Computed values

When a (110)-oriented surface of fluorite-type radium fluoride (9.0 Å film) is calculated with mBEEF, the surface ionization potential is 6.8 eV.
When GaS(0001) (P63/mmc) with a ZrO2(111) (Fm-3m) overlayer is calculated with r2SCAN+rVV10 with HSE06 band edges, the valence band offset (ZrO2 relative to GaS) is -1.14 eV and the conduction band offset (ZrO2 relative to GaS) is 1.58 eV.
We ran r2SCAN+rVV10 on triclinic C2H7GdO8S in P-1 and found that its modulus of rigidity is 24.8 GPa, its elastic modulus (E) is 64.5 GPa, its lateral contraction ratio ν is 0.30, its D_calc is 3.36 g cm⁻³, its incompressibility K is 51.8 GPa and its elastic anisotropy (universal index) is 1.2.
When monoclinic AlLu3SrSiO9 in P21/c (temperature: 300) is calculated with r²SCAN, the four-phonon scattering fraction for heat-carrying modes at room temperature from the Boltzmann transport equation with r2SCAN is 16.0 % and the thermal-conductivity-weighted median phonon mean free path at room temperature from r2SCAN BTE calculations is 32.5 nm.
When monoclinic Zn8Au3Sr3 in C2/m is calculated with r²SCAN, the absorptive part of the interband relative permittivity at 0.5 eV is 95, the absorptive part of the interband relative permittivity at 0.75 eV is 63, the absorptive part of the interband relative permittivity at 1 eV is 44, the absorptive part of the interband relative permittivity at 1.25 eV is 32, the absorptive part of the interband relative permittivity at 1.5 eV is 27 and the absorptive part of the interband relative permittivity at 2 eV is 15.
We ran r2SCAN+rVV10 with HSE06 band edges on SrZrO3(110) (Pm-3m) with a Sc2Te3(001) (Fddd) overlayer and found that its valence band offset (Sc2Te3 relative to SrZrO3) is 3.97 eV and its conduction band offset (Sc2Te3 relative to SrZrO3) is -0.554 eV.
When monoclinic AmCsPS4 in P21/m is calculated with r2SCAN+rVV10, the electron effective mass along b is 0.50 m0, the electron effective mass me* at 2° from c is 0.70 m0 and the CB effective mass me* at 2° from the a* direction is 0.92 m0.
When holes in Hf2ZrNi4Sb4 in I-42m is calculated with r2SCAN + SOC (remark: The undoped crystal's own electrons and holes change the coefficient by 10 μV/K or more up to 10¹⁸ per cm³ at 600 K and up to 10¹⁹ at 900 K, and the second set's often at heavier doping and lower temperature too. Those values, of which some even have their sign reversed, hang on the gap, and on giving electrons and holes the same relaxation time. HSE06 gives these bands a gap of 0.87 eV), the Seebeck coefficient at 600 K and a carrier concentration of 1e+18 cm⁻³ is 689 μV K⁻¹, the Seebeck coefficient at 600 K and a carrier concentration of 1e+19 cm⁻³ is 524 μV K⁻¹, the Seebeck coefficient at 600 K and a carrier concentration of 1e+20 cm⁻³ is 328 μV K⁻¹ and the Seebeck coefficient at 600 K and a carrier concentration of 1e+21 cm⁻³ is 144 μV K⁻¹.
When Ga on the Ge site (Ga_Ge) in orthorhombic silver metagermanate (Ag2GeO3) in P212121 (in equilibrium with the phases into which the crystal would decompose) is calculated with r2SCAN with HSE06 band edges (remark: further charges may be stable), the ΔHf (EF = E_VBM + Eg/2) is 0.88 eV.
We ran r²SCAN on cubic LiSr2CN2Br3 in Fd-3m and found that its energy above the hull (EAH) is 0.0 meV/atom, its atomization energy per atom is 4.60 eV atom⁻¹ and its D_calc is 3.92 g cm⁻³.
When monoclinic CoCuRb2Cl6 in C2/m is calculated with HSE, the maximum absolute site-projected moment within Co spheres is 2.62 μB and the maximum absolute site-projected moment within Cu spheres is 0.61 μB.
When tetragonal AlGaZnSe4 in I-4 is calculated with r²SCAN (remark: signs depend on the cell's orientation), the optical-phonon contribution to the Pockels tensor element r63 is -0.10 pm/V, the optical-phonon contribution to the Pockels tensor element r41 is 0.00 pm/V, the optical-phonon contribution to the Pockels tensor element r13 is 0.08 pm/V and the optical-phonon contribution to the Pockels tensor element r51 is 0.11 pm/V.
When YCuC in P42/mmc is calculated with PET-OMat-S (machine-learned potential) (remark: without LO-TO splitting), the ω_max(Γ) is 725 cm-1.
When the 121Sb Mössbauer effect in half-Heusler IrZrSb is calculated with r²SCAN, the δ(Sb) relative to InSb is 2.61 mm/s and the eQV_zz(Sb) is 0.00 mm/s.
We ran r²SCAN on Y2Rh5SnSi2 in P4/mbm and found that its absorptive part of the interband relative permittivity at 3 eV is 11 and its absorptive part of the interband relative permittivity at 5 eV is 11.
We ran PET-OMAD-S (machine-learned potential) on InAs4Al2N7 in R3m and found that its heat of formation is 0.1 eV atom⁻¹.